compound  space group  case  theory  remark  result
CaBi2O4  C2/c  interstitial H, in the growth that favours it most  r²SCAN with HSE06 band edges  -  midgap formation energy 0.01 eV
Sr(OH)I  Pnma, no. 62  electrons in the conduction band  HSE06 + SOC  -  maximum power factor divided by relaxation time at 300 K 2.3 ×10¹⁰ W/(m K² s); maximum power factor divided by relaxation time at 600 K 6.3 ×10¹⁰ W/(m K² s); maximum power factor divided by relaxation time at 900 K 16 ×10¹⁰ W/(m K² s)
PtSe  P4_2/mmc, no. 131  -  GW (G0W0@HSE06)  -  theoretical direct band gap 1.37 eV; quasiparticle renormalization factor Z at the VBM 0.79; renormalisation factor Z at the conduction-band minimum 0.78; theoretical direct band gap with SOC 1.30 eV
ScTi2Ir3  C2/m  (310) surface  DFT (PBEsol)  -  E_vac − EF 4.19 eV
MnGe2I6  P-31m, no. 162  -  r²SCAN+U+rVV10  -  formation energy relative to the convex hull 1 meV/atom; ρ_calc 5.06 g/cc; formation energy with SOC -0.472 eV/atom
NiBSe3  C2/m, no. 12  at 600 K  r²SCAN+rVV10  -  third- to second-order force ratio F3/F2 in percent at classical thermal displacements 21; percentage contribution of four-phonon processes to the scattering of heat-carrying phonons 6; coherences' conductivity κC as a percentage of total lattice thermal conductivity 1
SrLa2In2  P4/mbm, no. 127  -  r2SCAN meta-GGA  -  Vzz(Sr) 6.45 ×10²¹ V/m²; asymmetry parameter of the electric field gradient at Sr 0.00; magnitude of the Sr quadrupole coupling constant 47.6 MHz; maximum strontium nuclear quadrupole resonance (NQR) frequency 7.93 MHz; Vzz(La) 11.3 ×10²¹ V/m²; asymmetry parameter of the electric field gradient at La 0.18
NbH2 on a Si(100) substrate  -  -  r²SCAN with HSE06 band edges  this method failed its lab check  barrier height ΦBn 0.37 eV; barrier height ΦBp 0.75 eV
R-3m SrCN2(11-20)/I-42d ZnCN2(110) heterostructure  -  -  r²SCAN+rVV10 with HSE06 band edges  -  VBM of the film relative to the substrate 0.63 eV; CBM of the film relative to the substrate 0.12 eV
Bi6RuO12  R-3, no. 148  -  r2SCAN meta-GGA  -  ΔHf -1.21 eV/atom
Hg2Zn2S3Te  R3m  -  Stillinger-Weber (force field)  -  V/N 24.0 Å3/atom
P6_3/mmc C(0001) on a P3_121 AlPO4(0001) substrate  -  -  r²SCAN+rVV10  this method failed a lab check: work of separation  work of separation 0.23 J/m^2
SrSnGeO5  C2/c, no. 15  -  HSE06 hybrid DFT  -  theoretical Eg 4.44 eV
Rb2EuP4O12  I-4  -  r2SCAN meta-GGA  -  electron occupation of the 4p subshell per rubidium atom 6.0; occupied Rb 4p band center relative to the valence band maximum -13.37 eV; electron occupation of the 5d subshell per europium atom 0.7; occupied Eu 5d band center relative to the valence band maximum -8.13 eV; electron occupation of the 4f subshell per europium atom 7.0; occupied Eu 4f band center relative to the valence band maximum -0.06 eV
TlVCl6  R-3, no. 148  -  r²SCAN+rVV10  -  formation energy relative to the convex hull 45 meV/atom; cohesive energy (E_coh) 3.17 eV/atom; ρ_calc 4.05 g/cc; formation energy with SOC -1.253 eV/atom
BiIrO4  P21/c  -  r2SCAN meta-GGA  -  electron occupation of the 2p subshell per oxygen atom 4.9; centroid of the occupied O 2p PDOS (EF = 0) -4.35 eV
Zr51Y49 metallic glass (at.%)  -  -  r2SCAN meta-GGA  a learned potential made the glass; some cells are partly ordered  specific heat capacity in the harmonic approximation at 100 K 0.218 J/(g K); specific heat capacity in the harmonic approximation at 150 K 0.247 J/(g K); specific heat capacity in the harmonic approximation at 200 K 0.260 J/(g K); specific heat capacity in the harmonic approximation at 250 K 0.266 J/(g K); specific heat capacity in the harmonic approximation at 300 K 0.269 J/(g K); specific heat capacity in the harmonic approximation at 400 K 0.272 J/(g K)
Au2InSn2  P2_1/m, no. 11  -  r2SCAN meta-GGA  -  ratio of absorption cross-section to particle volume for a small sphere suspended in water at wavelengths of 400 to 700 nm 8.8 μm²/μm³; ratio of absorption cross-section to particle volume for a small sphere suspended in water at wavelengths of 700 to 1350 nm 2.1 μm²/μm³
MnSn2F6  C2/c, no. 15  -  r²SCAN+U+rVV10  -  Curie–Weiss θ 0.85 K
Sc2PtCuAl4  Amm2, no. 38  -  r2SCAN meta-GGA  -  elastic constant C11 161 GPa; elastic constant C12 103 GPa; elastic constant C13 65.8 GPa; elastic constant C22 221 GPa; elastic constant C23 52.3 GPa; elastic constant C33 224 GPa
CaCo3As2  C2/m, no. 12  -  r2SCAN meta-GGA  -  magnetic moment 0.77 Bohr magnetons per atom
MgBeSn2P4  I-4, no. 82  hydrogen interstitial  r²SCAN with HSE06 band edges  -  zero-phonon transition energy for hole capture by the q = -1 defect 0.97 eV; relaxation energy for hole capture in charge state -1 0.34 eV; mean phonon energy Eph for capture of a hole by the -1 charge state 31 meV; lower bound on the electron–phonon coupling strength (Huang–Rhys S) for hole capture at defect charge -1 10.9; classical hole capture barrier (q = -1) 0.30 eV; PL peak position for radiative hole capture by the -1 charge state 0.63 eV
Rb2Zn2H4ClF  I4/mmm, no. 139  -  DFT (PBEsol)  -  V/N 15.1 Å3/atom
HfCr3Ge2  P6_3/mmc, no. 194  -  r2SCAN meta-GGA  -  local magnetic moment on Hf -0.13 μ_B; local magnetic moment on Ge -0.06 μ_B